{"formula": "Ti2VNi3", "sg": "R-3m, rhombohedral", "xc": "vdW-DF2", "calculated band gap Eg [eV]": 0.00}
{"formula": "MgVO2", "sg": "Fd-3m", "xc": "hybrid DFT (HSE06)", "calculated band gap Eg [eV]": 3.10}